First-principles data

| formula | theory | result |
|---|---|---|
| interface of In₀.₁₈₇₅Al₀.₆₂₅Ga₀.₁₈₇₅N with In₀.₁₈₇₅Al₀.₈₁₂₅N, strained to GaN (0001) | HSE06 + spin-orbit coupling | theoretical band gap of In₀.₁₈₇₅Al₀.₆₂₅Ga₀.₁₈₇₅N 3.664 eV |
| interface of yttrium indium oxide with LaSc₀.₅Lu₀.₅O₃, strained to KNbO₃ (001) | a dielectric-dependent hybrid + spin-orbit coupling | theoretical band gap of YInO₃ 4.822 eV; theoretical band gap of LaSc₀.₅Lu₀.₅O₃ 6.335 eV |